Simulation summary

Fe<sub>14</sub>AlSn (space group #65) / DFT (r2SCAN) / volume of the unit cell 398.1 Å³ / number of atoms in the cell 32 / volume per atom 12.44 Å³
LaRhNiSnSb (space group #129) / DFT (PBEsol) / volume of the unit cell 201.2 Å³ / number of atoms in the cell 10
Er<sub>2</sub>Cr<sub>2</sub>C<sub>3</sub> (space group #12) / DFT (r2SCAN) / volume of the unit cell 183.4 Å³ / number of atoms in the cell 14 / volume per atom 13.10 Å³
Ag<sub>2</sub>Cu<sub>2</sub>TiS<sub>4</sub> (space group #121) / MACE-MPA-0 (machine-learned potential) / volume of the unit cell 366.4 Å³ / number of atoms in the cell 18
ordered Mg<sub>0.75</sub>Cd<sub>0.25</sub>S (space group #65) / DFT (PBEsol) / volume of the unit cell 288.6 Å³ / number of atoms in the cell 16 / volume per atom 18.04 Å³
Nb5Se4 (space group I4/m) / MACE-MPA-0 (machine-learned potential) / volume of the unit cell (Z = 2) 341.9 Å³
YScAl<sub>2</sub>N<sub>4</sub> (space group #12) / DFT-LDA / volume of the unit cell (Z = 2) 165.7 Å³ / volume per atom 10.35 Å³
hawleyite (CdS) / PET-OMAD-S (machine-learned potential) / volume of the unit cell (8 atoms) 197.9 Å³
Zn<sub>5</sub>Te<sub>4</sub>Se (space group #156) / r²SCAN+rVV10 / volume of the unit cell 539.6 Å³ / number of formula units Z 2
Pt<sub>2</sub>In (space group #194) / DFT (r2SCAN) / volume of the unit cell (Z = 2) 101.5 Å³
KCdSb (space group #129) / DFT (PBE) / volume of the unit cell 198.2 Å³ / number of atoms in the cell 6 / volume per atom 33.04 Å³
NaTiO(BO<sub>3</sub>) (space group #188) / DFT (r2SCAN) / volume of the unit cell 160.3 Å³ / number of atoms in the cell 14 / volume per atom 11.45 Å³
Li<sub>4</sub>MoO<sub>5</sub> (space group #15) / r²SCAN+U / volume of the unit cell 346.0 Å³ / number of atoms in the cell 40
Cs2MgF4 (space group I4/mmm) / hybrid DFT (HSE06) / volume of the unit cell (Z = 2) 264.7 Å³
Rb<sub>2</sub>RhH<sub>5</sub> (space group #102) / DFT (r2SCAN) / volume of the unit cell 323.0 Å³ / number of formula units Z 2
Au<sub>4</sub>CdSb<sub>3</sub> (space group #65) / DFT (PBEsol) / volume of the unit cell 356.0 Å³ / number of formula units Z 2 / volume per atom 22.25 Å³